{"formula": "trigonal barium magnesium nickel fluoride (BaMgNiF6)", "sg": "P-31c, No. 163", "case": "(10-12) surface, top layer 4 F, then MgNi, from the bulk band edges", "xc": "HSE06", "surface ionization potential (IP) [eV]": 8.10}
{"formula": "Ti3O3N2", "sg": "Cmcm", "case": "(110) surface", "xc": "r2SCAN", "surface ionization potential (IP) [eV]": 6.29}
{"formula": "hexagonal Ba12Cl5F19(10-10) surface", "sg": "P-62m, No. 189", "case": "top layer F, then BaF, from the bulk band edges", "xc": "r2SCAN", "surface ionization potential (IP) [eV]": 6.52}
{"formula": "monoclinic Al2Ge2O7(0 1 0) surface", "sg": "P21/c, No. 14", "case": "14.4 Å film", "xc": "LDA", "surface ionization potential (IP) [eV]": 8.08}
{"formula": "rhombohedral Pb3Mg2S3Se2(11-20) surface", "sg": "R3m, No. 160", "case": "8.1 Å film", "xc": "r2SCAN", "remark": "doubtful: the cells may differ in a second way, such as a distortion that only some of them made, so their differences needn't come from the stated change", "surface ionization potential (IP) [eV]": 5.27}
{"formula": "trigonal GdH3(0001) surface", "case": "top layer 3 H, then H, from the bulk band edges", "xc": "HSE06", "surface ionization potential (IP) [eV]": 4.77}
{"formula": "tetragonal Bi2GdO4I(0 0 1) surface", "sg": "P4/mmm, No. 123", "case": "top layer half a layer of I, then Bi, from the bulk band edges", "xc": "HSE06", "surface ionization potential (IP) [eV]": 7.15}
{"formula": "rhombohedral Y6TeO12(11-20) surface", "sg": "R-3, No. 148", "case": "top layer Y, then O, from the bulk band edges", "xc": "r2SCAN", "surface ionization potential (IP) [eV]": 4.59}
{"formula": "monoclinic Sr2O2F2(1 1 -1) surface", "sg": "C2/m, No. 12", "case": "top layer F, then O, from the bulk band edges", "xc": "r2SCAN", "surface ionization potential (IP) [eV]": 4.72}
{"formula": "tetragonal calcium tin telluride (CaSn4Te5)", "sg": "I4/mmm, No. 139", "case": "(0 0 1) surface, top layer SnTe, then SnTe and CaTe, from the bulk band edges", "xc": "HSE06", "surface ionization potential (IP) [eV]": 3.98}
{"formula": "monoclinic ZrPN3(1 1 0) surface", "sg": "C2/c, No. 15", "case": "top layer N, then Zr, from the bulk band edges", "xc": "HSE06", "surface ionization potential (IP) [eV]": 6.45}
{"formula": "Na2HgF4", "sg": "C2/m", "case": "(001) surface, 10.2 Å film", "xc": "r2SCAN", "surface ionization potential (IP) [eV]": 6.95}
{"formula": "trigonal BaB12H12(11-20) surface", "sg": "P31c, No. 159", "case": "top layer half a layer of H, then half a layer of H, half a layer of H, B, BH, B, half a layer of H and B, from the bulk band edges", "xc": "r2SCAN", "surface ionization potential (IP) [eV]": 7.95}
{"formula": "orthorhombic strontium manganese oxide (Sr2Mn2O5)", "sg": "Pbam, No. 55", "case": "(1 1 0) surface, top layer MnO, then Sr, from the bulk band edges", "xc": "r²SCAN+U", "surface ionization potential (IP) [eV]": 4.48}
{"formula": "orthorhombic Ga2MgSiN4(1 1 0) surface", "sg": "Pmn21, No. 31", "xc": "r²SCAN+rVV10", "surface ionization potential (IP) [eV]": 5.20}
{"formula": "VTeSe4", "case": "two-dimensional (2D) nanosheet", "xc": "SCAN+rVV10", "ionization potential (IP) [eV]": 5.18}